{"compound": "CaC2-III", "space_group": "C2/m", "system": "electrons", "method": "r²SCAN with spin–orbit coupling", "S (900 K, doping 1e+18 cm⁻³) [uV/K]": -635, "S (900 K, doping 1e+19 cm⁻³) [uV/K]": -437, "S (900 K, doping 1e+20 cm⁻³) [uV/K]": -244, "S (900 K, doping 1e+21 cm⁻³) [uV/K]": -87}
{"compound": "triclinic C₁₀H₁₈O₄Pb", "space_group": "No. 2", "system": "mobile holes (h⁺)", "method": "r²SCAN with spin–orbit coupling", "S (900 K, doping 1e+18 cm⁻³) [uV/K]": 732, "S (900 K, doping 1e+19 cm⁻³) [uV/K]": 534, "S (900 K, doping 1e+20 cm⁻³) [uV/K]": 335, "S (900 K, doping 1e+21 cm⁻³) [uV/K]": 128}
{"compound": "rhombohedral Sr₆YGaB₆O₁₈", "space_group": "No. 148", "system": "conduction electrons", "method": "HSE06 with spin–orbit coupling", "S (900 K, doping 1e+18 cm⁻³) [uV/K]": -552, "S (900 K, doping 1e+19 cm⁻³) [uV/K]": -355, "S (900 K, doping 1e+20 cm⁻³) [uV/K]": -170}
{"compound": "orthorhombic HgAgSBr", "space_group": "No. 51", "system": "conduction electrons", "method": "r²SCAN with spin–orbit coupling", "S (900 K, doping 1e+18 cm⁻³) [uV/K]": -496, "S (900 K, doping 1e+19 cm⁻³) [uV/K]": -300, "S (900 K, doping 1e+20 cm⁻³) [uV/K]": -126}
{"compound": "monoclinic Ga₂Ca₃N₄", "space_group": "No. 15", "system": "mobile holes (h⁺)", "method": "r²SCAN with spin–orbit coupling", "S (900 K, doping 1e+18 cm⁻³) [uV/K]": 680, "S (900 K, doping 1e+19 cm⁻³) [uV/K]": 482, "S (900 K, doping 1e+20 cm⁻³) [uV/K]": 292, "S (900 K, doping 1e+21 cm⁻³) [uV/K]": 144}
{"compound": "orthorhombic PtScP", "space_group": "No. 62", "system": "mobile holes (h⁺)", "method": "r²SCAN with spin–orbit coupling", "remark": "The undoped crystal's own electrons and holes change the coefficient by 10 μV/K or more up to 10²⁰ per cm³ at 300 K, up to 10²¹ at 600 K and up to 10²¹ at 900 K, and the second set's often at heavier doping and lower temperature too. Those values, of which some even have their sign reversed, hang on the overlap, and on giving electrons and holes the same relaxation time. r2SCAN can close a real gap. HSE06 gives these bands no gap", "S (900 K, doping 1e+18 cm⁻³) [uV/K]": -15, "S (900 K, doping 1e+19 cm⁻³) [uV/K]": -14, "S (900 K, doping 1e+20 cm⁻³) [uV/K]": -2, "S (900 K, doping 1e+21 cm⁻³) [uV/K]": 64}
{"compound": "MgMoO4", "space_group": "Cmcm", "system": "electrons", "method": "HSE06 with spin–orbit coupling", "remark": "The electrons are so heavy that they may hop rather than move in bands, which the calculation assumes", "S (900 K, doping 1e+18 cm⁻³) [uV/K]": -890, "S (900 K, doping 1e+19 cm⁻³) [uV/K]": -692, "S (900 K, doping 1e+20 cm⁻³) [uV/K]": -493, "S (900 K, doping 1e+21 cm⁻³) [uV/K]": -294}
{"compound": "monoclinic TlRb₃O₃", "space_group": "No. 14", "system": "conduction electrons", "method": "r²SCAN with spin–orbit coupling", "S (900 K, doping 1e+18 cm⁻³) [uV/K]": -544, "S (900 K, doping 1e+19 cm⁻³) [uV/K]": -347, "S (900 K, doping 1e+20 cm⁻³) [uV/K]": -163}
{"compound": "orthorhombic MgBa₂AsP", "space_group": "No. 36", "system": "mobile holes (h⁺)", "method": "r²SCAN with spin–orbit coupling", "S (900 K, doping 1e+18 cm⁻³) [uV/K]": 682, "S (900 K, doping 1e+19 cm⁻³) [uV/K]": 490, "S (900 K, doping 1e+20 cm⁻³) [uV/K]": 299, "S (900 K, doping 1e+21 cm⁻³) [uV/K]": 135}
{"compound": "tetragonal InAg₂BSe₄", "space_group": "No. 82", "system": "mobile holes (h⁺)", "method": "r²SCAN with spin–orbit coupling", "remark": "The undoped crystal's own electrons and holes change the coefficient by 10 μV/K or more up to 10¹⁸ per cm³ at 900 K, and the second set's often at heavier doping and lower temperature too. Those values hang on the gap, and on giving electrons and holes the same relaxation time. r2SCAN usually makes a gap too narrow. HSE06 gives these bands a gap of 1.51 eV", "S (900 K, doping 1e+18 cm⁻³) [uV/K]": 501, "S (900 K, doping 1e+19 cm⁻³) [uV/K]": 569, "S (900 K, doping 1e+20 cm⁻³) [uV/K]": 375, "S (900 K, doping 1e+21 cm⁻³) [uV/K]": 183}
{"compound": "triclinic AgBSe₂", "space_group": "No. 2", "system": "mobile holes (h⁺)", "method": "HSE06 with spin–orbit coupling", "S (900 K, doping 1e+18 cm⁻³) [uV/K]": 677, "S (900 K, doping 1e+19 cm⁻³) [uV/K]": 480, "S (900 K, doping 1e+20 cm⁻³) [uV/K]": 285, "S (900 K, doping 1e+21 cm⁻³) [uV/K]": 114}
{"compound": "Rb2KBiF6", "space_group": "Fm-3m", "system": "electrons", "method": "r²SCAN with spin–orbit coupling", "remark": "The electrons are so heavy that they may hop rather than move in bands, which the calculation assumes", "S (900 K, doping 1e+18 cm⁻³) [uV/K]": -795, "S (900 K, doping 1e+19 cm⁻³) [uV/K]": -596, "S (900 K, doping 1e+20 cm⁻³) [uV/K]": -397, "S (900 K, doping 1e+21 cm⁻³) [uV/K]": -191}